Simulation summary

## Au12 Fe1 In3 [P4/mmm, tetragonal]
DFT (PBEsol) results
cell volume V: 279.2 Å³
number of atoms in the cell: 16
volume per atom: 17.45 Å³